DFT results

Hf4InB2P (P-6m2) was studied in LDA, where its unit-cell volume (Z = 1) equals 132.9 Å³.

Within PET-OMat-S (machine-learned potential), CuAg5Sn2 (Pm) is found to have a unit-cell volume (Z = 1) of 149.5 Å³ and a volume per atom of 18.68 Å³.

AgSn2 (Fm-3m) was studied in MACE-MPA-0 (machine-learned potential), where its unit-cell volume (12 atoms) equals 318.3 Å³ and its volume per atom equals 26.52 Å³.

Within PBEsol, GaB3P4 (P-43m) is found to have a unit-cell volume (8 atoms) of 108.0 Å³.

Within PBE, VAu4 (I4/m) is found to have a unit-cell volume (Z = 2) of 171.7 Å³.

Nb3S4 (C2/m) was studied in r2SCAN, where its unit-cell volume equals 252.1 Å³, its number of formula units Z equals 2 and its volume per atom equals 18.01 Å³.

BiCrTeO6 (P-31c) was studied in PBE, where its unit-cell volume (Z = 2) equals 238.3 Å³.

Within r2SCAN, Sc2Pd2ZnAu (Amm2) is found to have a unit-cell volume (Z = 2) of 204.9 Å³ and a volume per atom of 17.08 Å³.